{"compound": "Sc6As3Te2Se", "space_group": "C2/m, no. 12", "method": "DFT-PBEsol", "unit cell volume [Å³]": 512.2, "number of formula units Z": 2, "volume per atom [Å³]": 21.34}
{"compound": "Ba2HgP2", "space_group": "Ibam, no. 72", "method": "DFT-r2SCAN", "unit cell volume [Å³]": 623.6, "number of atoms in the cell": 20, "volume per atom [Å³]": 31.18}
{"compound": "MgZn2S3", "space_group": "Fdd2, no. 43", "method": "DFT-r2SCAN", "unit cell volume (96 atoms) [Å³]": 1975}
{"compound": "C16H10ZnN4O2", "space_group": "P-1, no. 2", "method": "HSE06+D3", "unit cell volume [Å³]": 330.3, "number of formula units Z": 1}
{"compound": "ordered MgPb3Te2.5S0.5Se", "space_group": "P1, no. 1", "method": "MACE-MPA-0 (machine-learned potential)", "unit cell volume [Å³]": 506.5, "number of atoms in the cell": 16}
{"compound": "ordered Bi2S2.5Se0.5", "space_group": "C2/m, no. 12", "method": "PET-OMat-S+D3(BJ) (machine-learned potential)", "unit cell volume (20 atoms) [Å³]": 549.4, "volume per atom [Å³]": 27.47}
{"compound": "Ba3AcInS6", "space_group": "R-3c, no. 167", "method": "r²SCAN+rVV10", "unit cell volume (hexagonal axes) [Å³]": 1844, "number of atoms in the cell": 66}
{"compound": "pyrite-type FeTe2", "space_group": "Pa-3, no. 205", "method": "DFT-PBE", "unit cell volume [Å³]": 246.1, "number of formula units Z": 4, "volume per atom [Å³]": 20.51}
{"compound": "ordered HfSe0.75S0.25Te", "space_group": "Cm, no. 8", "method": "rev-vdW-DF2", "unit cell volume (24 atoms) [Å³]": 653.7}
{"compound": "TlAlI4", "space_group": "P21/m, no. 11", "method": "r²SCAN+rVV10", "unit cell volume (12 atoms) [Å³]": 497.4}
{"compound": "hcp Cd", "space_group": "P63/mmc, no. 194", "method": "PET-OMAD-S (machine-learned potential)", "unit cell volume [Å³]": 41.92, "number of atoms in the cell": 2}
{"compound": "MgTa2O6", "space_group": "P42/mnm", "method": "DFT-r2SCAN", "unit cell volume [Å³]": 205.2, "number of formula units Z": 2}
{"compound": "Zr2WO7", "space_group": "P21/c, no. 14", "method": "r²SCAN+rVV10", "unit cell volume (40 atoms) [Å³]": 479.6}
{"compound": "SmRu3Si2", "space_group": "P6/mmm, no. 191", "method": "MACE-MPA-0 (machine-learned potential)", "unit cell volume [Å³]": 99.37, "number of formula units Z": 1}
{"compound": "LaSmO2Te", "space_group": "P3m1", "method": "DFT-HSE06", "unit cell volume (5 atoms) [Å³]": 106.6, "volume per atom [Å³]": 21.33}
{"compound": "ZrV2B2", "space_group": "I4/mmm, no. 139", "method": "SevenNet-0 (machine-learned potential)", "unit cell volume [Å³]": 115.4, "number of formula units Z": 2}
{"compound": "SrZnSi", "space_group": "P63/mmc", "method": "r²SCAN+SOC", "unit cell volume (Z = 2) [Å³]": 143.0}
{"compound": "HfPtZn", "space_group": "Cmcm, no. 63", "method": "r²SCAN+D3(BJ)+SOC", "unit cell volume [Å³]": 200.8, "number of formula units Z": 4, "volume per atom [Å³]": 16.74}
{"compound": "PbSbO2I", "space_group": "P21/m, no. 11", "method": "r²SCAN+rVV10", "unit cell volume (Z = 2) [Å³]": 238.6, "volume per atom [Å³]": 23.86}
{"compound": "Sc2InN3", "space_group": "C2/c, no. 15", "method": "DFT-HSE06", "unit cell volume (24 atoms) [Å³]": 281.0, "volume per atom [Å³]": 11.71}
{"compound": "BeNH", "space_group": "Pmn21, no. 31", "method": "r²SCAN+rVV10", "unit cell volume [Å³]": 49.08, "number of formula units Z": 2}
{"compound": "Au3InSb2", "space_group": "I4/mmm, no. 139", "method": "SevenNet-l3i5 (machine-learned potential)", "unit cell volume (12 atoms) [Å³]": 290.4}
{"compound": "LaRhAl11", "space_group": "C2/m, no. 12", "method": "DFT-r2SCAN", "unit cell volume [Å³]": 445.9, "number of atoms in the cell": 26, "volume per atom [Å³]": 17.15}
{"compound": "CoPtCu", "space_group": "Imm2", "method": "OFR2", "unit cell volume [Å³]": 74.96, "number of formula units Z": 2}
{"compound": "YTi2Ir2", "space_group": "I4/mmm", "method": "DFT-PBEsol", "unit cell volume [Å³]": 187.6, "number of formula units Z": 2, "volume per atom [Å³]": 18.76}
{"compound": "BaAgZnAl2", "space_group": "Imm2, no. 44", "method": "BEEF-vdW", "unit cell volume [Å³]": 240.4, "number of formula units Z": 2}
{"compound": "Sc6GeS5", "space_group": "C2/m, no. 12", "method": "SevenNet-0 (machine-learned potential)", "unit cell volume [Å³]": 442.6, "number of atoms in the cell": 24}
{"compound": "HgBH3Te", "space_group": "P31, no. 144", "method": "r²SCAN+rVV10", "unit cell volume (18 atoms) [Å³]": 311.4}
{"compound": "K2NiP", "space_group": "Cmcm", "method": "DFT-r2SCAN", "unit cell volume [Å³]": 407.5, "number of formula units Z": 4}
{"compound": "LiCe5Te8", "space_group": "C2", "method": "r²SCAN+rVV10", "unit cell volume (28 atoms) [Å³]": 872.8, "volume per atom [Å³]": 31.17}
{"compound": "Ca2MgNAs", "space_group": "P4/mmm, no. 123", "method": "DFT-HSE06", "unit cell volume (5 atoms) [Å³]": 95.98, "volume per atom [Å³]": 19.20}
{"compound": "RePt2SSe5", "space_group": "P3m1, no. 156", "method": "BEEF-vdW", "remark": "doubtful: it relaxed to a cell whose proportions differ from the given one's by over 8%", "unit cell volume [Å³]": 206.6, "number of atoms in the cell": 9, "volume per atom [Å³]": 22.96}